DFT results

Within HSE06, Cr₃S₄ [P6₃/m] is found to have a calculated band gap of 0.00 eV. Within r2SCAN+rVV10, C₁₅H₁₂ClN₅O [P2₁] is found to have an electron effective mass of 4.00 m_e.